DFT results

Pb(PF6)2 in P-4m2 by HSE06 hybrid DFT -> computed least direct gap 8.26 eV, computed band gap with spin-orbit coupling 6.85 eV, computed least direct gap with spin-orbit coupling 6.89 eV